r2SCAN gives Ca<sub>2</sub>Ge<sub>3</sub>Zn [Fddd] a volume per atom of 22.1 Å3/atom.